DFT results

[DFT-PBEsol] CaAuAs [P6̄m2, No. 187]: cell volume (3 atoms) = 66.69 Å³
[HSE06+D3] InAlSeS [P3m1, No. 156]: unit cell volume = 103.4 Å³, number of formula units Z = 1, volume per atom = 25.86 Å³
[MACE-MPA-0 (machine-learned potential)] ordered In₀.₅Al₀.₅N [R3m, No. 160]: cell volume (hexagonal axes, 12 atoms) = 157.0 Å³, volume per atom = 13.08 Å³
[DFT-r2SCAN] Hf₂CoNiSi₂Ge₂ [Pm, No. 6]: cell volume = 118.0 Å³, number of atoms in the cell = 8
[DFT-PBE] TmTb2Co7B2 [P63/mmc]: unit-cell volume = 311.5 Å³, number of atoms in the cell = 24
[DFT-r2SCAN] NaIO₃ [Pnma, No. 62]: volume of the unit cell = 295.6 Å³, number of formula units Z = 4
[DFT-HSE06] cotunnite-type CaF₂: volume of the unit cell (12 atoms) = 150.9 Å³, volume per atom = 12.57 Å³
[rev-vdW-DF2] Sb₂OS₂ [P4/nmm, No. 129]: conventional cell volume (Z = 2) = 200.3 Å³
[r²SCAN+D3(BJ)] BiGaSe₂Te [R3m, No. 160]: cell volume V (hexagonal axes) = 410.2 Å³, number of atoms in the cell = 15
[DFT-r2SCAN] Ta₆IrAu [Pm3̄, No. 200]: unit cell volume (8 atoms) = 138.3 Å³, volume per atom = 17.29 Å³
[DFT-HSE06] TiTaRuAl₃ [Amm2, No. 38]: unit cell volume = 183.0 Å³, number of atoms in the cell = 12
[DFT-HSE06] Li₆LaSb₃ [R3̄m, No. 166]: cell volume (hexagonal axes) = 620.4 Å³, number of atoms in the cell = 30
[DFT (LDA)] CsCl-type TiOs: volume of the conventional unit cell = 28.08 Å³, number of atoms in the cell = 2, volume per atom = 14.04 Å³
[SevenNet-l3i5 (machine-learned potential)] VCoSi [F4̄3m, No. 216]: volume of the conventional unit cell = 161.7 Å³, number of formula units Z = 4, volume per atom = 13.47 Å³
[r²SCAN+U] CaY₈Ni₃F₃₂ [C2/m, No. 12]: unit cell volume = 1184 Å³, number of formula units Z = 2
[MACE-MPA-0 (machine-learned potential)] NiBe [Pm-3m]: unit cell volume = 17.95 Å³, number of formula units Z = 1, volume per atom = 8.977 Å³
[r²SCAN+D4] SbAsS2F2 [Pmc21]: volume of the conventional unit cell = 245.0 Å³, number of formula units Z = 2
[DFT-PBE] CsGdS₂ [R3̄m, No. 166]: unit cell volume (hexagonal axes, Z = 3) = 361.8 Å³
[DFT (LDA)] MnMoP2 [P63/mmc]: unit cell volume = 102.8 Å³, number of atoms in the cell = 8
[DFT-r2SCAN] ZrNiAu [I4mm, No. 107]: volume of the conventional unit cell = 99.30 Å³, number of atoms in the cell = 6, volume per atom = 16.55 Å³
[PET-OMat-S (machine-learned potential)] BeAlB [F-43m]: conventional cell volume (12 atoms) = 122.2 Å³
[DFT-HSE06] Zr₅TiO₆ [P6̄, No. 174]: conventional cell volume = 147.1 Å³, number of atoms in the cell = 12
[DFT-r2SCAN] Hf₄PdCu [P4/mmm, No. 123]: unit-cell volume = 113.5 Å³, number of formula units Z = 1
[DFT-r2SCAN] AgCu [R3̄m, No. 166]: volume of the conventional unit cell (hexagonal axes, Z = 3) = 87.48 Å³